Computed values

formula  symmetry  method  Ba 5d partial density of states at the Fermi level per eV per Ba atom  Pt 5d partial density of states at the Fermi level per eV per Pt atom  In 5s partial density of states at the Fermi level per eV per In atom  In 5p partial density of states at the Fermi level per eV per In atom
Ba3Pt4In4 intermetallic  Immm  r2SCAN  0.28  0.15  0.047  0.48